r²SCAN+U predicts that Ni$_3$Mo$_2$O$_{11}$Se in No. 2 has a shear modulus of elasticity of 56.5 GPa, an E-modulus of 147 GPa, a ν of 0.30, a density ρ of 5.16 g cm⁻³, a bulk modulus (K) of 122 GPa and a universal anisotropy index A^U of 0.27. r²SCAN+rVV10 predicts that Al$_2$Mg$_2$Se$_5$ in No. 5 has a formation energy from the elements of -1.20 eV per atom.